Computed values

DFT (r2SCAN) gives tetragonal K4O(O2) (I4/mcm) an enthalpy of formation of -1.15 eV atom⁻¹.
DFT (r2SCAN) gives tetragonal LiPt4Be2 (P4/mmm) an enthalpy of formation of -0.57 eV atom⁻¹.
r2SCAN+U gives triclinic Cs2MnO4 (cesium manganate) (P-1) a density of 4.26 g/cm³.
phonons alone in PBEsol, at 300 K gives tetragonal SrYS2 (P4/nmm) an electron mean free path λ (300 K) of 4.4 nm.